Computed values

Crystal; Symmetry; System; Theory; Remark; Result
BaMgSb2Sr; Cmc2_1, No. 36; negative charge carriers (e⁻); r2SCAN+SOC; The undoped crystal's own electrons and holes change the coefficient by 10 μV/K or more up to 10¹⁸ per cm³ at 900 K, and the second set's often at heavier doping and lower temperature too. Those values hang on the gap, and on giving electrons and holes the same relaxation time. r2SCAN usually makes a gap too narrow. HSE06 gives these bands a gap of 0.86 eV; "largest ratio of power factor to scattering time at 300 K 3.4 ×10¹⁰ W/(m K² s); largest ratio of power factor to scattering time at 600 K 9.2 ×10¹⁰ W/(m K² s); largest ratio of power factor to scattering time at 900 K 18 ×10¹⁰ W/(m K² s)"
Hf2Si4V3; P2_1/c, No. 14; -; r²SCAN; -; "optical reflectivity R at 450 nm 45 %; optical reflectivity R at 550 nm 48 %; optical reflectivity R at 633 nm 50 %; optical reflectivity R at 650 nm 51 %"
Bi2CeLi3; P-3m1, No. 164; (10-10) biaxial strain, ε = -0.75%; r²SCAN; -; calculated band gap Eg 0.4 eV
GeTi3; I-4, No. 82; -; r²SCAN; -; "Fermi-level DOS projected onto Ti 3d orbitals (per eV per Ti atom) 0.96; Fermi-level DOS projected onto Ge 4s orbitals (per eV per Ge atom) 0.011; Fermi-level DOS projected onto Ge 4p orbitals (per eV per Ge atom) 0.11"
Co4PtSc5; P4/mmm, No. 123; -; r²SCAN; -; "interband ε2 at 3 eV 16; interband ε2 at 5 eV 10"
Li2O3Pd; C2/m, No. 12; -; r²SCAN; -; E(VB) − E(VB−1) 0.09 eV
(010)-oriented BNaO5U surface; Pbcm, No. 57; outermost layer O, subsurface U; r²SCAN; -; surface energy 0.8 J/m²
monolayer MoSe2 on Ir(100); -; -; r2SCAN+rVV10; -; "work per unit area to rigidly separate the interface 1.360 J/m²; monolayer–substrate separation 2.408 Å; work function Φ of the contact 5.750 eV; vacuum level (VL) shift due to the added sheet -1.061 eV"
AgBaLaSSe2; Cmcm, No. 63; nitrogen dopant on a sulfur site (N_S); r2SCAN+rVV10 with HSE06 band edges; -; "transition level ε(-/0) measured from the VBM 0.45 eV; transition level ε(-/0) measured down from the CBM 1.86 eV"
W5Mo4; I4/mmm; +3% uniaxial strain along [110]; EAM (force field); -; "energy difference ΔE with respect to the unstrained lattice 15.84 meV/atom; uniaxial normal stress (compression negative) 10.73 GPa"
CuIn2Rh; P4/mmm, No. 123; -; r²SCAN; -; "bare conduction-electron plasma energy Ep 6.42 eV; minimum principal-axis bare plasma energy ħω_p,min 5.63 eV; position of the lowest plasmon resonance 12.37 eV; solar energy absorption of an opaque layer 39 %; daylight transmittance of a 10 nm film 38 %; hyperbolic bandwidth 0.00 eV"
BaSb; P-62m, No. 189; lanthanum dopant on a barium site (La_Ba) (site 2 of 2), 1 in every 18 substituted; r²SCAN; -; "cell length a 9.266 Å; lattice parameter c 6.939 Å; doped-site bond distance d_avg, averaged over the 6 nearest neighbours 3.398 Å; ΔV/V (per-atom volumes) -1.652 %"